First-principles data

Formula & Space group & System & Functional & Volume [Å³ per atom] \\
\hline
ordered Ga$_{0.5}$Al$_{0.5}$Sb$_{0.75}$P$_{0.25}$ & Pm & - & LDA & 26.2 \\
ZnC$_{4}$N$_{2}$H$_{14}$Br$_{4}$ & P2$_{1}$/c & - & r2SCAN+D4 & 11.3 \\
InGa$_{4}$P$_{2}$N$_{2}$Sb & Cm & - & PET-OMat-S (machine-learned potential) & 19.1 \\
Ta3Rh7 & C2/m & - & r²SCAN & 14.8 \\
ordered AlAs$_{0.5}$P$_{0.5}$ & P$\bar{6}$m2 & 1/1 SL & HSE06 & 16.9 \\
L11 PtPd & - & - & HSE06 & 15.0 \\
MgCdScN & P2/m & 1/1 SL & PET-MAD-S 1.6 (machine-learned potential) & 17.9 \\
Sc$_{2}$Fe$_{2}$CSn$_{2}$ & C2/m & ferromagnetic (010) planes stacked antiferromagnetically & r²SCAN & 17.4 \\